DFT results

BEEF-vdW run on tantalum rhenium oxide TaReO₆ [#4] finished: total magnetic moment = 0.00 μB per formula unit
hybrid DFT (HSE06) run on cobalt gallium germanide Co₅Ga₄Ge [#123] finished: total magnetic moment = 4.19 μB per formula unit
DFT (r2SCAN) run on La₄N₃F [#166] finished: total magnetic moment = 0.00 μB per formula unit
r2SCAN0 run on skutterudite CeFe₄P₁₂ finished: total magnetic moment = 0.06 μB per formula unit
DFT (r2SCAN) run on MgZnSeS [R3m] finished: total magnetic moment = 0.00 μB per formula unit
hybrid DFT (HSE06) run on gallium vanadium oxide GaVO₃ [#194] finished: total magnetic moment = 2.0 μB per formula unit
DFT-PBE run on iron nickel boride FeNiB₂ [#38] (remark: other calculations of this phase find no net moment) finished: total magnetic moment = 1.17 μB per formula unit
DFT-PBE run on Nd₄N₂S₃ [#58] (remark: 4f moments left out) finished: total magnetic moment = 0.00 μB per formula unit
DFT (r2SCAN) run on Dy2CoCrO6 [P21/c] (remark: 4f moments left out) finished: total magnetic moment = 0.00 μB per formula unit
DFT (r2SCAN) run on strontium iron niobium oxide Sr₃Fe₂Nb₄O₁₁ [#123] (remark: the magnetic order is undecided) finished: total magnetic moment = 0.00 μB per formula unit
DFT (r2SCAN) run on cesium gold antimonide CsAuSb [#63] finished: total magnetic moment = 0.00 μB per formula unit
DFT-PBEsol run on intermetallic V₃PdHg₈ [#123] (remark: another spin order may be lower) finished: total magnetic moment = 9.16 μB per formula unit
DFT (r2SCAN) run on rocksalt RbBr [#225] finished: total magnetic moment = 0.00 μB per formula unit
DFT (r2SCAN) run on intermetallic Sc₂NiGa₅ [#139] finished: total magnetic moment = 0.00 μB per formula unit
DFT (r2SCAN) run on intermetallic Zr₃Au₄Sn₄ [#71] (remark: the magnetic order is undecided) finished: total magnetic moment = 0.48 μB per formula unit
DFT (r2SCAN) run on lutetium thallium carbide Lu₃TlC₂ [#194] (remark: the magnetic order is undecided) finished: total magnetic moment = 1.01 μB per formula unit